Calculated properties

O6PtRu2 [P-3m1, No. 164] by r2SCAN → mean phonon frequency (Pt) 193 cm-1, mean phonon frequency (Ru) 268 cm-1, mean phonon frequency (O) 498 cm-1
RuSeTe [P213, No. 198] by r2SCAN → mean phonon frequency (Ru) 196 cm-1, mean phonon frequency (Te) 162 cm-1, mean phonon frequency (Se) 190 cm-1
Ag6F12Zn [R-3, No. 148] by r2SCAN → mean phonon frequency (Ag) 119 cm-1, mean phonon frequency (Zn) 192 cm-1, mean phonon frequency (F) 220 cm-1
MnRh2Se4 [Fd-3m] by r2SCAN → mean phonon frequency (Mn) 166 cm-1, mean phonon frequency (Rh) 189 cm-1, mean phonon frequency (Se) 174 cm-1
BaP3 [C2/m] by r2SCAN → mean phonon frequency (Ba) 84 cm-1, mean phonon frequency (P) 266 cm-1
Cl4OW [I4, No. 79] by r2SCAN+rVV10 → mean phonon frequency (W) 165 cm-1, mean phonon frequency (O) 501 cm-1, mean phonon frequency (Cl) 195 cm-1
Na2O7S2 [P-1, No. 2] by r2SCAN → mean phonon frequency (Na) 168 cm-1, mean phonon frequency (S) 670 cm-1, mean phonon frequency (O) 512 cm-1
CaIrO6Pd [P-31c, No. 163] by r2SCAN → mean phonon frequency (Ca) 197 cm-1, mean phonon frequency (Pd) 259 cm-1, mean phonon frequency (Ir) 194 cm-1, mean phonon frequency (O) 458 cm-1